formula & space group & case & method & remark & result & measured \\
\hline
type-II clathrate Ge & - & $\mathrm{Al_{Ge}}$, site 96g at 0.07 0.07 0.37, in the growth that favours it most & r2SCAN with HSE06 band edges & - & formation energy at the VBM for charge state 0 1.15 eV; formation energy at the VBM for charge state -1 1.40 eV & - \\
pucherite (BiVO$_4$) & - & - & GW (G0W0@r2SCAN) & - & calculated bandgap energy 4.03 eV & - \\
LaFeO$_3$ & Imma & - & hybrid DFT (HSE06) & - & total magnetic moment per atom 0.00 μB/atom & LaFeO3 (orthorhombic perovskite, Pnma): saturation moment per atom 0.0088 μB (single crystal, in a saturating field, weak ferromagnetic moment of canted antiferromagnet, bulk) \\
C$_{13}$H$_{22}$O$_3$ & P2$_1$ & - & r2SCAN+rVV10 & - & m*$_h$ (∥ [10$\bar{1}$]) 7.2 m_e; hole effective mass along b 17 m_e & - \\
SrGeO$_3$ & C2/c & - & r2SCAN shifted to the HSE06 gap & - & static index of refraction (electronic only) 1.72; ion-clamped dielectric constant 2.97; real refractive index (589 nm) 1.75; zero-frequency electronic birefringence Δn(0) 0.039; birefringence (λ = 589 nm) 0.039; Abbe number 48 & - \\
WRu$_2$ & P$\bar{1}$ & - & HISS & - & average volume per atom 14.2 Å^3/atom & - \\
TaVO$_5$ & P4/n & (0 0 1) surface, terminated by O (out of 5 O) over Ta, 4 O (out of 5 O) and 2 V, from the bulk band edges & hybrid DFT (HSE06) & - & surface EA 6.73 eV & - \\
HfNbAu & P4/nmm & (100) surface, 6.8 Å film & hybrid DFT (HSE06) & - & calculated bandgap energy 0.00 eV & - \\
hexagonal BN & - & hydrogen diffusing interstitially, 1+ charge state & CCSD(T) embedded in RPA+ & this method missed its lab check & energy barrier for diffusion within the (0 0 1) plane 0.85 eV & - \\
Zr$_3$TiN & C2/m & - & DFT (r2SCAN) & - & mass of Mg taken up in step 1 relative to initial sample mass 10.9 % & - \\
ordered Mg$_{0.25}$Zn$_{0.25}$Cd$_{0.5}$Te & Amm2 & - & DFT-PBEsol & - & effective mass of electrons 0.09 m_e & - \\
Ba$_3$SrCa$_2$Te$_6$ & C2/m & at 600 K & r2SCAN+rVV10 & - & κ$_{lat}$ 2.1 W/mK; lattice thermal conductivity without isotope scattering 2.1 W/mK; phonon thermal conductivity κ$_{ph}$ in grains of size 100 nm 1.6 W/mK; lattice thermal diffusivity 1.9 mm²/s; C$_V$ 1.08 MJ/(m³ K); anharmonic phonon line width in % of frequency (heat-capacity-weighted average) 3.6 & - \\